Calculated properties

With r²SCAN+SOC, we obtain for TiHf2CN2 in No. 139 a volume of the unit cell of 135.0 Å³ and a number of atoms in the cell of 12.
With PBEsol, we obtain for ordered PbS0.75Te0.25 in No. 160 a unit cell volume (hexagonal axes) of 775.1 Å³ and a number of atoms in the cell of 24.
With PET-OMat-S (machine-learned potential), we obtain for Mn5HgSe2Te4 in No. 156 a volume of the conventional unit cell of 370.7 Å³ and a number of formula units Z of 1.
Calculations on BeSb2 in R-3m with r²SCAN+rVV10 yield a cell volume (hexagonal axes) of 246.3 Å³ and a number of atoms in the cell of 9.
Calculations on ZnMnPb2O2SeS in No. 156 with r²SCAN yield a volume of the conventional unit cell of 329.4 Å³ and a number of atoms in the cell of 16.
Calculations on Sc2MoO5 in C2/c with r²SCAN yield a unit cell volume (32 atoms) of 365.1 Å³.
Calculations on ullmannite-type NiSbSe with r²SCAN yield a unit-cell volume of 227.5 Å³, a number of formula units Z of 4 and a volume per atom of 18.96 Å³.
Calculations on nickel trifluoride in No. 148 with r²SCAN+rVV10 yield a unit cell volume (hexagonal axes, 24 atoms) of 248.2 Å³ and a volume per atom of 10.34 Å³.